Within r2SCAN meta-GGA, PuCoBC (P4/nmm) is found to have a real relative permittivity (n² − k²) at 633 nm of 1.5 and an imaginary dielectric function ε2(633 nm) of 21.
Within r2SCAN meta-GGA, LaCu2Al (P63/mmc) is found to have a real relative permittivity (n² − k²) at 633 nm of -8.8 and an imaginary dielectric function ε2(633 nm) of 12.
Within r2SCAN meta-GGA, Rh2ZrSn (Pmmn) is found to have a real relative permittivity (n² − k²) at 633 nm of 12 and an imaginary dielectric function ε2(633 nm) of 20.
Within r2SCAN meta-GGA, La2Au6Sn (P-3m1) is found to have a real relative permittivity (n² − k²) at 633 nm of -6.4 and an imaginary dielectric function ε2(633 nm) of 18.
Within r2SCAN meta-GGA, HoRuGe (Pnma) is found to have a real relative permittivity (n² − k²) at 633 nm of 2.2 and an imaginary dielectric function ε2(633 nm) of 17.
Within r2SCAN meta-GGA, Ca3Pd7Al2 (R-3m) is found to have a real relative permittivity (n² − k²) at 633 nm of -8.2 and an imaginary dielectric function ε2(633 nm) of 15.
LaAuAs (P63/mmc) was studied in r2SCAN meta-GGA, where its real relative permittivity (n² − k²) at 633 nm equals 6.4 and its imaginary dielectric function ε2(633 nm) equals 13.
Co2PdPt (Cmmm) was studied in r2SCAN meta-GGA, where its real relative permittivity (n² − k²) at 633 nm equals -11 and its imaginary dielectric function ε2(633 nm) equals 27.
Within r2SCAN meta-GGA, Nb2AuGa3 (P63/mmc) is found to have a real relative permittivity (n² − k²) at 633 nm of 11 and an imaginary dielectric function ε2(633 nm) of 25.
TiWCrMn (F-43m) was studied in r2SCAN meta-GGA, where its real relative permittivity (n² − k²) at 633 nm equals 15 and its imaginary dielectric function ε2(633 nm) equals 33.
TiV5Mn4 (P4/mmm) was studied in r2SCAN meta-GGA, where its real relative permittivity (n² − k²) at 633 nm equals 5.7 and its imaginary dielectric function ε2(633 nm) equals 19.